Simulation summary

Task: estimate the r2SCAN meta-GGA result for Pd5ULi2 [No. 139].
Answer: conventional cell volume (16 atoms) 245.0 Å³

Task: estimate the r2SCAN+U result for GaInNi2O5 [No. 11].
Answer: conventional cell volume (72 atoms) 790.6 Å³ and volume per atom 10.98 Å³

Task: estimate the revTPSS result for hydrophilite (CaCl2).
Answer: conventional cell volume 172.3 Å³, number of formula units Z 2 and volume per atom 28.72 Å³

Q: What does r2SCAN meta-GGA give for BePd2Si [No. 225]?
A: The conventional cell volume (Z = 4) is 199.4 Å³ and the volume per atom is 12.46 Å³.

Q: What does r2SCAN meta-GGA give for CaIrO3 [Pnma]?
A: The conventional cell volume is 228.2 Å³ and the number of atoms in the cell is 20.

Task: estimate the vdW-DF-C09 result for B2 MgRh.
Answer: conventional cell volume 29.67 Å³ and number of atoms in the cell 2

Q: What does r2SCAN+rVV10 give for C8H12FNO4S [No. 2]?
A: The conventional cell volume is 477.4 Å³, the number of atoms in the cell is 54 and the volume per atom is 8.840 Å³.

Q: What does DFT (PBE) give for Pd4GeSi3 [No. 6]?
A: The conventional cell volume is 124.1 Å³, the number of formula units Z is 1 and the volume per atom is 15.52 Å³.